| Crystal | Theory | Remark | Result |
|---|---|---|---|
| orthorhombic CaTiO₃(100)/cubic LaAlO₃(110) heterojunction | r²SCAN+rVV10 with HSE06 band edges | - | valence-band edge of CaTiO₃ above that of LaAlO₃ -0.395 eV; conduction-band edge of CaTiO₃ above that of LaAlO₃ -1.34 eV |
| trigonal Nd₂O₂S(011̄1)/tetragonal Zr₃GeO₈(101) heterojunction | r²SCAN+rVV10 with HSE06 band edges | 4f levels left out | valence-band edge of Nd₂O₂S above that of Zr₃GeO₈ 1.40 eV; conduction-band edge of Nd₂O₂S above that of Zr₃GeO₈ -0.426 eV |
| cubic ZrO₂(111)/TiO₂(100) [P4₂/mnm] heterojunction | r²SCAN+rVV10 with HSE06 band edges | - | valence-band edge of ZrO₂ above that of TiO₂ -0.348 eV; conduction-band edge of ZrO₂ above that of TiO₂ 1.27 eV |
| tetragonal Si₃Ge(112) [diamond structure (110)]/tetragonal ZnGeAs₂(110) heterojunction | r²SCAN+rVV10 | not checked against measurements | valence-band edge of Si₃Ge above that of ZnGeAs₂ -0.07 eV; conduction-band edge of Si₃Ge above that of ZnGeAs₂ -0.21 eV |
| trigonal SiO₂(101̄0)/cubic Sr₃BiN(110) heterojunction | r²SCAN+rVV10 with HSE06 band edges | - | valence-band edge of SiO₂ above that of Sr₃BiN -4.83 eV; conduction-band edge of SiO₂ above that of Sr₃BiN 2.31 eV |
| cubic CaTe(100)/tetragonal ZrO₂(001) heterojunction | r²SCAN+rVV10 with HSE06 band edges | - | valence-band edge of CaTe above that of ZrO₂ 3.90 eV; conduction-band edge of CaTe above that of ZrO₂ 0.24 eV |
| I4/mmm CaO2(001) on I4/mmm SrO2(001) | r²SCAN+rVV10 with HSE06 band edges | - | valence-band edge of CaO₂ above that of SrO₂ -0.29 eV |
| tetragonal BaZrN₂(001)/hexagonal BN(0001) heterojunction | r²SCAN+rVV10 with HSE06 band edges | - | valence-band edge of BaZrN₂ above that of BN 3.73 eV; conduction-band edge of BaZrN₂ above that of BN 0.19 eV |
| cubic Gd₂O₃(110)/cubic Xe(110) heterojunction | r²SCAN+rVV10 with HSE06 band edges | 4f levels left out | valence-band edge of Gd₂O₃ above that of Xe 2.43 eV; conduction-band edge of Gd₂O₃ above that of Xe 0.85 eV |
| P42/mnm CoF2(100) on P63/m Si3N4(10-10) | r²SCAN+rVV10 with HSE06 band edges | - | valence-band edge of CoF₂ above that of Si₃N₄ 0.33 eV; conduction-band edge of CoF₂ above that of Si₃N₄ -0.49 eV |
| hexagonal WS₂(0001)/cubic PbSe(111) heterojunction | r²SCAN+rVV10 with HSE06 band edges | - | valence-band edge of WS₂ above that of PbSe -1.08 eV |
| Fddd Sc2Te3(001) on F-43m BeSe(110) | r²SCAN+rVV10 with HSE06 band edges | - | valence-band edge of Sc₂Te₃ above that of BeSe 1.71 eV; conduction-band edge of Sc₂Te₃ above that of BeSe -1.30 eV |